First-principles data

r2SCAN with HSE06 band edges predicts that substitutional C on the N site in BN (space group F-43m) (remark: further charges may be stable) has a transition level above valence band (0/-1) of 1.31 eV and a transition level below conduction band (0/-1) of 4.48 eV.